DyNi₂Si₂ (#139) by DFT (r2SCAN) (remark: 4f moments left out) => magnetic moment 0.00 μB/formula unit
CaY5 (P-62m) by DFT (r2SCAN) => magnetic moment 0.00 μB/formula unit
RbSn2Br5 (I4/mcm) by HSEsol => magnetic moment 0.00 μB/formula unit
Nb₂VO₅ (#14) by r2SCAN+U => magnetic moment 0.00 μB/formula unit